Calculated properties

crystal; symmetry; method; Reuss bulk modulus at room temperature from a machine-learning interatomic potential [GPa]
hexagonal Hf6IrAl2; P-62m, No. 189; PET-MAD, Reuss's bound at 300 K, on a structure that the potential relaxed and DFT didn't; 113.1
hexagonal Zr3Mo2Al3B; P63/mcm, No. 193; a learned potential, Reuss's bound at 300 K, on a structure that the potential relaxed and DFT didn't; 149.2
orthorhombic ThCoB4; Cmmm, No. 65; PET-MAD, Reuss's bound at 300 K, on a structure that the potential relaxed and DFT didn't; 181.3
LiCuIn2S4; I-4; PET-OMAD, Reuss's bound at 300 K (on a structure that the potential relaxed and DFT didn't); 51
hexagonal Zr3Ti2Sn4; P63/mcm, No. 193; a learned potential, Reuss's bound at 300 K, on a structure that the potential relaxed and DFT didn't; 108.5